At the r²SCAN level, monocalcium aluminate (CaAl₂O₄) (P2₁/m) shows a unit cell volume (Z = 2) of 144.6 Å³ and a volume per atom of 10.33 Å³.
At the MACE-MPA-0 (machine-learned potential) level, Bi₂ZnMgBa (Cmc2₁) shows a unit cell volume (20 atoms) of 635.4 Å³.
According to r²SCAN, AlBePdCo (P4mm) has a unit cell volume of 45.44 Å³, a number of atoms in the cell of 4 and a volume per atom of 11.36 Å³.
At the r²SCAN level, MoTi₃N₅ (P2₁/m) shows a cell volume (72 atoms) of 734.4 Å³.
At the r²SCAN level, Al₂CaSeTe₃ (P1) shows a conventional cell volume (7 atoms) of 229.5 Å³.
According to GGA-PBEsol, BiLiTe₂ (R3m) has a cell volume V (hexagonal axes) of 435.2 Å³ and a number of formula units Z of 3.
According to MACE-MPA-0 (machine-learned potential), SrAg₄P₂ (R3̄m) has a cell volume (hexagonal axes, Z = 3) of 423.4 Å³.
According to MACE-MPA-0+D3(BJ) (machine-learned potential), phenacite-type germanium nitride has a unit-cell volume (Z = 2) of 174.5 Å³.
According to r2SCAN+rVV10, CeTl₂GeS₄ (P2/m) has a cell volume V (8 atoms) of 202.8 Å³ and a volume per atom of 25.35 Å³.
At the r²SCAN level, hafnium disulfide (HfS₂) (Pnma) shows a cell volume V (Z = 4) of 212.8 Å³.
According to r²SCAN, Ni₂ZrSi₂ (I4/mmm) has a cell volume V of 135.6 Å³, a number of formula units Z of 2 and a volume per atom of 13.56 Å³.
At the r2SCANh level, stibnite Sb2S3 (Pnma) shows a volume of the conventional unit cell of 518.2 Å³ and a number of atoms in the cell of 20.
At the MACE-MPA-0+D3(BJ) (machine-learned potential) level, Sn3GeSi2N8 (Pm) shows a volume of the conventional unit cell of 191.2 Å³, a number of formula units Z of 1 and a volume per atom of 13.66 Å³.
According to SevenNet-0 (machine-learned potential), Rb4SSe (P4/mmm) has a unit cell volume (6 atoms) of 254.9 Å³ and a volume per atom of 42.48 Å³.
According to r²SCAN, Cr3Si-type PtV₃ has a conventional cell volume (Z = 2) of 109.5 Å³.
According to r²SCAN, LaNbPt2Sn2 (Pmn21) has a cell volume of 281.5 Å³, a number of atoms in the cell of 12 and a volume per atom of 23.46 Å³.
According to r²SCAN, Co₃Nb₃GeSi₂ (P6̄) has a conventional cell volume (Z = 1) of 122.0 Å³.
According to vdW-DF-cx, W (Im-3m) has a unit cell volume of 31.35 Å³ and a number of atoms in the cell of 2.
According to revPBE+D3, cubic aluminum nitride (F4̄3m) has a conventional cell volume of 82.96 Å³ and a number of atoms in the cell of 8.
At the HSE level, Sr3Ta2O8 (C2/c) shows a volume of the unit cell of 796.1 Å³ and a number of atoms in the cell of 52.
At the MACE-MPA-0 (machine-learned potential) level, Zn₃Pd₄Mg (P4/mmm) shows a conventional cell volume of 118.7 Å³ and a number of atoms in the cell of 8.
According to MACE-MPA-0 (machine-learned potential), Ni₂Co₂GeSi (P4mm) has a volume of the conventional unit cell of 70.17 Å³ and a number of atoms in the cell of 6.
According to HSE, PdFe₂MgO₆ (R3) has a unit cell volume (hexagonal axes, 30 atoms) of 306.3 Å³.
According to HSE, Zn₃SrHg₄O₈ (R3̄m) has a cell volume V (hexagonal axes) of 725.2 Å³ and a number of formula units Z of 3.
At the MACE-MPA-0 (machine-learned potential) level, SnGeGa₄Se₈ (R3m) shows a unit cell volume (hexagonal axes) of 1075 Å³ and a number of formula units Z of 3.
According to r²SCAN, HoFe5P3 (Pnma) has a unit-cell volume of 474.8 Å³ and a number of atoms in the cell of 36.
According to r²SCAN, Zn2MnPd2O8 (C2/m) has a unit cell volume of 283.1 Å³ and a number of atoms in the cell of 26.
At the r²SCAN level, SnMgCa (F4̄3m) shows a conventional cell volume of 340.4 Å³, a number of atoms in the cell of 12 and a volume per atom of 28.37 Å³.
At the GGA-PBEsol level, Zr₃GeO₈ (Pmm2) shows a cell volume V (12 atoms) of 131.5 Å³.
At the GGA-PBEsol level, ZrTiBa₂O₆ (P4/mmm) shows a volume of the unit cell (10 atoms) of 135.9 Å³ and a volume per atom of 13.59 Å³.
At the MACE-MPA-0 (machine-learned potential) level, Ge₂SnSiO₈ (P1̄) shows a unit-cell volume of 119.2 Å³ and a number of formula units Z of 1.
According to r²SCAN, AlZnSbTe (Pca2₁) has a cell volume of 464.3 Å³ and a number of formula units Z of 4.